Calculated properties

## Ba2NiCuAs2 (P-6m2)
PET-OMat-S (machine-learned potential) results
volume of the conventional unit cell (Z = 1): 150.1 Å³

## A15 Nb3Sn (Pm-3n)
HSEsol results
unit-cell volume (8 atoms): 144.5 Å³

## Pd6In5Sn3 (Cm)
PET-OMAD-S (machine-learned potential) results
unit-cell volume (Z = 2): 576.5 Å³

## AgAuCu3In (P3m1)
r²SCAN results
conventional cell volume (6 atoms): 89.92 Å³

## ScNi4As2 (P42/mnm)
PBE results
volume of the conventional unit cell: 188.4 Å³
number of atoms in the cell: 14

## Ta6WMo5 (Immm)
PBEsol results
unit-cell volume (24 atoms): 392.3 Å³
volume per atom: 16.35 Å³

## Zr6RhPb2 (P-62m)
r²SCAN results
unit-cell volume: 202.1 Å³
number of atoms in the cell: 9

## CsScTe2 (P63/mmc)
r2SCAN+rVV10 results
unit-cell volume: 282.8 Å³
number of atoms in the cell: 8

## bismuth phosphate (Cmcm)
optB86b-vdW results
unit cell volume: 320.3 Å³
number of atoms in the cell: 24

## post-perovskite gallium(III) oxide
r²SCAN results
volume of the unit cell (20 atoms): 185.4 Å³
volume per atom: 9.272 Å³

## pyrochlore Y2Mn2O7
r2SCAN+rVV10 results
cell volume: 962.7 Å³
number of atoms in the cell: 88
volume per atom: 10.94 Å³

## cubic CaTiO3 (Pm-3m)
PET-MAD-S 1.6 (machine-learned potential) results
volume of the conventional unit cell (Z = 1): 57.10 Å³